r2SCAN+rVV10 run on In₃LaS₆ (P2₁/m) finished: separation between the STH level and the top of the valence band = 0.70 eV, self-trapped hole (STH) binding energy = 0.001 eV